Simulation summary

crystal	symmetry	method	remark	bulk over shear modulus	longitudinal sound speed [km/s]	transverse sound speed [km/s]	mean sound speed [km/s]	Debye temperature [K]	minimum lattice thermal conductivity [W/(m K)]	expt.
chalcopyrite zinc germanium arsenide	-	DFT-r2SCAN	-	1.59	4.92	2.88	3.19	337	0.75	transverse speed of sound 2.73 km/s, Debye temperature 263 K (from elastic constants)
monoclinic SnSrSi	C2/m	DFT-r2SCAN	metallic, and in good metals electrons carry most of the heat	1.55	4.30	2.53	2.81	272	0.55	-
orthorhombic PtIrSr	Imma	DFT-r2SCAN	metallic, and in good metals electrons carry most of the heat	2.20	4.18	2.22	2.48	275	0.66	-
MnAu4Zn3	I4/mmm	DFT-r2SCAN	metallic, and in good metals electrons carry most of the heat	5.40	3.46	1.33	1.51	179	0.54	-
monoclinic VCaSi₂O₆	C2/c	r²SCAN+U	-	1.80	7.54	4.26	4.74	629	1.8	-
orthorhombic Mg₂Sc₂Y	Cmcm	DFT-r2SCAN	metallic, and in good metals electrons carry most of the heat	2.26	5.07	2.67	2.99	302	0.67	-
SrCaGa2Sn2	P63/mmc	DFT-r2SCAN	metallic, and in good metals electrons carry most of the heat	1.38	4.15	2.52	2.79	277	0.57	-
hexagonal Pd₂As	-	DFT-r2SCAN	metallic, and in good metals electrons carry most of the heat	10.2	4.12	1.21	1.38	164	0.58	-